## LiCrVO4 (Imma)
r²SCAN+U shifted to the HSE06 gap results
refractive index extrapolated to infinite wavelength: 2.14
high-frequency dielectric constant: 4.58
refractive index at a wavelength of 589 nm: 2.22
optical birefringence (λ → ∞): 0.160
Δn(589 nm): 0.190
direct absorption onset at α = 1 μm⁻¹: 2.80 eV